Simulation summary

At the PBEsol level, MgBe2S3(010) (No. 9) (t_film = 5.5 Å) shows a surface energy of 0.68 J/m2.

According to r2SCAN, FeB-type YPt(001) has a surface energy of 1.30 J/m2.

At the r2SCAN level, TiIr2(013) (No. 71) shows a surface energy of 1.31 J/m2.

According to rev-vdW-DF2, LaIr2B2C(100) (No. 139) (t_film = 9.6 Å) (remark: doubtful: it includes the strain energy of another functional's geometry) has a surface energy of 2.28 J/m2.

According to r2SCAN, the (116) surface of TiAl2 (I41/amd) has a surface energy of 1.63 J/m2.

According to r2SCAN, CaPr2(001) (No. 139) has a surface energy of 0.61 J/m2.

According to r2SCAN+rVV10, Al4SbAs3(100) (No. 215) (terminated by half a layer of SbAs, with 2 Al beneath) has a surface energy of 1.20 J/m2.

According to r2SCAN, BaAl4Sb2O12(110) (No. 87) has a surface energy of 1.13 J/m2.